First-principles data

r²SCAN+rVV10 gives RhAl31Bi16Sb16 (C2, monoclinic) a unit-cell volume (Z = 2) of 3881 Å³.

PET-OMat-S (machine-learned potential) predicts that La2N3 (P-3m1) has a unit-cell volume (5 atoms) of 87.36 Å³.

HSE06 gives Hf2Zr2CN3 (P-3m1, trigonal) a unit-cell volume of 95.81 Å³ and a number of formula units Z of 1.

PBEsol predicts that Li2MnF6 (P-31c, trigonal) has a unit-cell volume of 186.7 Å³ and a number of atoms in the cell of 18.

r²SCAN gives parawollastonite-type CdSiO3 a unit-cell volume of 763.2 Å³ and a number of formula units Z of 12.

r²SCAN predicts that ScIr3B (Pm-3m, cubic) has a unit-cell volume of 69.80 Å³, a number of formula units Z of 1 and a volume per atom of 13.96 Å³.

r²SCAN+rVV10 predicts that YAuSTe (R-3m) has a unit-cell volume (hexagonal axes, Z = 6) of 637.6 Å³.

PET-OMat-S (machine-learned potential) gives Cd4S3Te (Pmm2, orthorhombic) a unit-cell volume of 227.5 Å³ and a number of atoms in the cell of 8.